Sc3H2FBr3I3 (Cm)
functional: vdW-DF-cx
energy of mixing from ScHBrI and ScFBrI in the R3m structure: -0.960 meV/atom